According to DFT (PBEsol), Ag1 Al1 Se4 Si1 (I4̄) ([001] axis strained uniaxially by +1%) (remark: without LO-TO splitting) has a highest-frequency Γ mode without LO–TO splitting of 415 1/cm.

According to r2SCAN meta-GGA, α-terbium(III) sulfide (calculated at 300 K) has a frequency ω at which the normalized cumulative κ_L of 100 nm grains reaches 50% of 66 1/cm and a frequency ω at which the normalized cumulative κ_L of 100 nm grains reaches 90% of 132 1/cm.

According to r²SCAN + SOC, Ba4 O10 Pd1 Ti2 (Cmce) has a bandgap (r2SCAN, SOC included) of 2.32 eV.

At the r2SCAN meta-GGA level, Pt7 Sb1 (Fm3̄m) shows a bulk elastic modulus of 239 GPa.

According to B3LYP, SrB₂O₄ (strontium metaborate) (Cccm) has a calculated smallest direct gap of 6.882 eV, a shear modulus (VRH average) of 55.40 GPa, a VRH Young's modulus of 139.6 GPa, a ν_H of 0.260, a polycrystalline longitudinal sound velocity of 6.777 km/s and a transverse sound velocity v_t of the polycrystalline aggregate of 3.859 km/s.

At the r²SCAN+rVV10 level, Si₀.₅₂La₀.₃₅Al₀.₁₃O₀.₉₄N₀.₅₅ glass (remark: a learned potential made the glass) shows an ion-clamped dielectric constant of 3.74 and an ε(0) of 13.7.

According to HSE06 hybrid DFT, MgBeZn2Te4 (R3m) has an a of 4.300 angstrom, a c of 42.62 angstrom, a ρ_calc of 4.924 g cm⁻³, a mean nearest-neighbour (NN) spacing of 2.595 angstrom, a minimum distance from Te to its nearest neighbors of 2.431 angstrom and a longest Te–neighbour distance in the first coordination sphere of 2.805 angstrom.

At the r²SCAN+rVV10 level, La4 P2 Sb1 Se1 (P2/m) shows an average Bader charge of La of 1.65 e, an average Bader charge of Sb of -1.59 e, an average Bader charge of P of -1.80 e and an average Bader charge of Se of -1.40 e.

According to r2SCAN meta-GGA, Al1 Hf4 Pd1 (I422) has a ρλ along the worst axis of 26.6 ×10⁻¹⁶ Ω m².

According to r²SCAN with hybrid band edges, amorphous Nd0.7P0.3O1.8 on GaN (remark: a learned potential made the glass; 4f levels left out) has a valence band offset (barrier for holes from the semiconductor into the insulator) of 0.513 eV.

According to r²SCAN+U, Ir1 Mn1 O6 Sr1 (P312) has an rms vibrational amplitude of strontium along a single axis at T = 0 K of 0.042 angstrom, an rms vibrational amplitude of manganese along a single axis at T = 0 K of 0.037 angstrom, an rms vibrational amplitude of iridium along a single axis at T = 0 K of 0.028 angstrom and an rms vibrational amplitude of oxygen along a single axis at T = 0 K of 0.056 angstrom.

At the r²SCAN+rVV10 level, Rb2Ce2CdSe6 (C2/m) shows an average Bader charge of Rb of 0.81 e, an average Bader charge of Ce of 1.86 e, an average Bader charge of Cd of 0.91 e and an average Bader charge of Se of -1.04 e.

At the r2SCAN meta-GGA level, GeSi5C6 (Pmm2) (on the lattice of SnSi5C6) shows a calculated smallest direct gap of 1.716 eV.

According to r2SCAN meta-GGA, B2 Ru3 Tm1 (P6/mmm) has an optical dielectric constant (real part, 633 nm) of -3.9 and an imaginary part of the relative permittivity at 633 nm of 17.

At the r2SCAN meta-GGA level, MgLa2GeO6 (R-3) shows a lowest ω_opt(Γ) (< 0 if imaginary) of 42.41 1/cm.

At the DFT (PBEsol) level, a Ga dopant on an In site (Ga_In) in In2 Ni9 Sc1 (C2/m) (sublattice concentration 1/6) shows a DOS near E_F (about ±0.4 eV) of 1.143 states/eV per atom, a spin polarization near the Fermi level of -17.00 %, a net spin magnetisation per cell of 5.667 μ_B and a maximum local spin moment of 0.266 μ_B.

At the r2SCAN meta-GGA level, HfTi2Pt4Sb4 (I-42m) shows a ΔE_f of -0.9 eV atom⁻¹.

At the r²SCAN+rVV10 shifted to the HSE06 gap level, C₁₇H₂₆N₂O₉ (P1) shows a refractive index extrapolated to infinite wavelength of 1.58, a clamped-ion dielectric permittivity ε(∞) of 2.50, a refractive index n (λ = 589 nm) of 1.59, a static electronic birefringence of 0.065, a birefringence value (Δn) at λ = 589 nm of 0.070 and an Abbe no. of 62.

According to r²SCAN + SOC, Ca1 Cu3 Ga2 O12 Ta2 (Pn3̄) has a μ_orb of Cu (spins ∥ a) of 0.044 μ_B.

At the r2SCAN meta-GGA level, Al5 As3 N2 (R3m) (at the lattice parameters of Al₅N₂P₃) shows a mean nearest-neighbour (NN) spacing of 2.081 angstrom and an As-site bond length averaged over the 4 nearest neighbours of 2.310 angstrom.

At the r2SCAN meta-GGA level, C4 Ge3 Ta2 Ti4 (P6̄m2) shows a shear modulus of 124 GPa and a modulus of elasticity of 306 GPa.

According to r²SCAN+U, Ni1 O8 Ta2 Zn2 (C2/c) has an effective hole mass along a direction tilted 17° from the c axis of 2.8 m_0, a hole effective mass along the b axis of 3.0 m_0 and a hole effective mass m_h* at 17° from the (100) normal of 4.3 m_0.

At the r2SCAN meta-GGA level, Hf2 Na2 S6 Zr1 (C2/m) shows a minimum Hf–S interatomic distance of 2.56 angstrom, a minimum Zr–S interatomic distance of 2.60 angstrom and a minimum Na–S interatomic distance of 2.83 angstrom.

Experimentally, Be3Al2Si6O18 (P6/mcc) has a shear modulus of 78.76 GPa (beryl, single crystal, 298 K, sample of density 2.724 g/cm3, Hill average from single-crystal elastic constants, ultrasonic pulse), a Poisson's ratio of 0.306 (beryl, single crystal, 298 K, sample of density 2.724 g/cm3, Hill average from single-crystal elastic constants, ultrasonic pulse), a C11 of 308.5 GPa (hexagonal, single crystal, 298 K), a C12 of 128.9 GPa (hexagonal, single crystal, 298 K) and a C13 of 118.5 GPa (hexagonal, single crystal, 298 K). According to HSEsol, Be₃Al₂Si₆O₁₈ beryl has a shear modulus (isotropic average) of 79.0 GPa, an E_iso of 208 GPa, a polycrystalline Poisson's ratio ν of 0.319, an elastic stiffness constant C11 of 318 GPa, an elastic stiffness constant C12 of 138 GPa and an elastic stiffness constant C13 of 129 GPa.